Computed values

[r2SCAN+rVV10] AlBaCl5 in C2/c, no. 15: first-neighbor distance r(Al–Cl) = 2.14 angstrom, first-neighbor distance r(Ba–Cl) = 2.91 angstrom
[r2SCAN+rVV10] C15H10BF2NO in P-1, no. 2: first-neighbor distance r(C–H) = 1.08 angstrom, first-neighbor distance r(C–O) = 1.33 angstrom, first-neighbor distance r(C–N) = 1.35 angstrom, NN C–C separation = 1.36 angstrom, first-neighbor distance r(B–F) = 1.39 angstrom
[DFT-r2SCAN] Hf2PdSi2 in Immm: NN Si–Si separation = 2.35 angstrom, first-neighbor distance r(Pd–Si) = 2.42 angstrom, first-neighbor distance r(Hf–Si) = 2.77 angstrom
[DFT-r2SCAN] Zn2Au2AgMg in P-3m1, no. 164: first-neighbor distance r(Au–Zn) = 2.61 angstrom, first-neighbor distance r(Mg–Ag) = 2.82 angstrom
[r2SCAN+U] LiFeVP2O10H2 in P1, no. 1: first-neighbor distance r(H–O) = 0.97 angstrom, first-neighbor distance r(P–O) = 1.52 angstrom, first-neighbor distance r(V–O) = 1.87 angstrom, first-neighbor distance r(Li–O) = 1.91 angstrom, first-neighbor distance r(Fe–O) = 1.93 angstrom
[DFT-r2SCAN] ordered Hf0.5Zr0.5Ga in Amm2, no. 38: NN Ga–Ga separation = 2.51 angstrom, first-neighbor distance r(Hf–Ga) = 2.79 angstrom, first-neighbor distance r(Zr–Ga) = 2.79 angstrom
[r2SCAN+rVV10] C14H14N6O in Cc: first-neighbor distance r(C–H) = 1.07 angstrom, NN C–C separation = 1.20 angstrom, first-neighbor distance r(C–N) = 1.33 angstrom, NN N–N separation = 1.35 angstrom, first-neighbor distance r(C–O) = 1.41 angstrom
[DFT-r2SCAN] bixbyite Al2O3 in Ia-3: first-neighbor distance r(Al–O) = 1.85 angstrom
[DFT-r2SCAN] SnZnBi2O6 in P2_1/c, no. 14: first-neighbor distance r(Sn–O) = 2.07 angstrom, first-neighbor distance r(Zn–O) = 2.10 angstrom, first-neighbor distance r(Bi–O) = 2.23 angstrom
[r2SCAN+rVV10] Ir3La8PTe4 in R-3m, no. 166: first-neighbor distance r(La–Ir) = 2.92 angstrom, first-neighbor distance r(La–P) = 2.99 angstrom, first-neighbor distance r(La–Te) = 3.27 angstrom
[DFT-r2SCAN] Zn6Au3La2 in P-62m, no. 189: NN Zn–Zn separation = 2.51 angstrom, first-neighbor distance r(Au–Zn) = 2.65 angstrom, first-neighbor distance r(La–Au) = 3.20 angstrom
[DFT-r2SCAN] MoRb2O2F4 in Ama2, no. 40: first-neighbor distance r(Mo–O) = 1.72 angstrom, first-neighbor distance r(Mo–F) = 1.90 angstrom, first-neighbor distance r(Rb–F) = 2.80 angstrom
[r2SCAN+U] Sr2MnMoO6 in P21/c: first-neighbor distance r(Mo–O) = 1.92 angstrom, first-neighbor distance r(Mn–O) = 2.14 angstrom, first-neighbor distance r(Sr–O) = 2.51 angstrom
[DFT-r2SCAN] Sc2CoPd in Fm-3m: first-neighbor distance r(Sc–Co) = 2.80 angstrom, first-neighbor distance r(Sc–Pd) = 2.80 angstrom
[DFT-r2SCAN] Ag2Pd4Ca in I4/mmm, no. 139: NN Ag–Ag separation = 2.67 angstrom, NN Pd–Pd separation = 2.72 angstrom, first-neighbor distance r(Ca–Pd) = 2.90 angstrom
[DFT-r2SCAN] ReLi4O5 in P-1, no. 2: first-neighbor distance r(Re–O) = 1.85 angstrom, first-neighbor distance r(Li–O) = 2.00 angstrom